Within r²SCAN, CaGd₂O₄ [Fd3̄m, #227] (evaluated at temperature T = 600 K) is found to have a κ_ph of 5.7 W/m·K, a κ_lat without phonon-isotope scattering of 5.7 W/m·K, a κ_ph with boundary scattering for 100 nm grains of 3.4 W/m·K, a phononic thermal diffusivity of 2.4 mm²/s, a C_V of 2.40 MJ/(m³ K) and a heat-capacity-weighted phonon–phonon linewidth in per cent of frequency of 4.4. Within HSE06 + SOC, the Al₀.₆₂₅Ga₀.₃₇₅As₀.₅Sb₀.₅–InP heterointerface on InP(001) is found to have a CBM of InP relative to Al₀.₆₂₅Ga₀.₃₇₅As₀.₅Sb₀.₅ of -0.733 eV, a VBM of Al₀.₆₂₅Ga₀.₃₇₅As₀.₅Sb₀.₅ relative to InP of 0.560 eV, a calculated E_g(Al₀.₆₂₅Ga₀.₃₇₅As₀.₅Sb₀.₅) of 1.56 eV and a calculated E_g(InP) of 1.38 eV. BaSrSn₂F₁₂ [R3̄m, #166] was studied in SevenNet-0 (machine-learned potential), where its heat of formation equals -3.03 eV/atom. Within r2SCAN+rVV10, the cubic Ge(100)/tetragonal GeO₂(100) interface is found to have an interface separation energy of 1.04 J m-2, a closest atomic contact across the interface of 1.88 Å and an interface dipole potential of -1.70 eV. Within HSE, TiNbMoAl [F4̄3m, #216] is found to have a calculated electronic band gap of 0.00 eV. Be₂Cd₂ZnHgS₆ [Cm, #8] was studied in r²SCAN, where its lowest optical phonon frequency at Γ (imaginary shown as negative) equals 24.99 cm-1, its ⟨ε_∞⟩ equals 5.785 and its mean long-wavelength refractive index equals 2.405. Within r2SCAN + SOC, holes in C₅H₄Cl₂Cu₃N₃ [P2₁/m, #11] (remark: The undoped crystal's own electrons and holes change the coefficient by 10 μV/K or more up to 10¹⁸ per cm³ at 600 K and up to 10²⁰ at 900 K, and the second set's often at heavier doping and lower temperature too. Those values, of which some even have their sign reversed, hang on the gap, and on giving electrons and holes the same relaxation time. r2SCAN usually makes a gap too narrow. HSE06 gives these bands a gap of 2.11 eV; The holes are so heavy that they may hop rather than move in bands, which the calculation assumes) is found to have a S (600 K, doping 1e+18 cm⁻³) of 429 uV/K, a S (600 K, doping 1e+19 cm⁻³) of 588 uV/K, a S (600 K, doping 1e+20 cm⁻³) of 394 uV/K and a S (600 K, doping 1e+21 cm⁻³) of 190 uV/K. Within GGA-PBEsol, tetragonal Cu₂CdGeSe₄ (under biaxial strain of -4.5% in the (100) plane, other dimensions fixed) is found to have a ΔE vs. the undeformed cell of 45.49 meV/atom and an average in-plane normal stress (+ tensile, − compressive) of -7.742 GPa. Within HSE, a (101̄0)-oriented surface of Ba₂MgSn₆ [P3̄m1, #164] (18.0 Å thick) (remark: doubtful: it includes the strain energy of another functional's geometry) is found to have a surface energy of 0.38 J m-2. Pnma IrSi(101) on Fm-3m HoTe(100) was studied in r2SCAN+rVV10, where its interface separation energy equals 2.23 J m-2, its closest atomic contact across the interface equals 2.68 Å and its Φ(IrSi) − Φ(HoTe) equals 1.77 eV. Within r²SCAN, CaPdAg₄ [F4̄3m, #216] is found to have a V_zz(Ca) of 0.00 ×10²¹ V/m², a V_zz(Pd) of 0.00 ×10²¹ V/m², a V_zz(Ag) of -8.94 ×10²¹ V/m² and an EFG asymmetry parameter η at the Ag site of 0.00. Within r²SCAN, Sc₂In₃AlN₆ [C2/m, #12] is found to have an orientationally averaged effective hole mass (harmonic average) of 0.480 m0.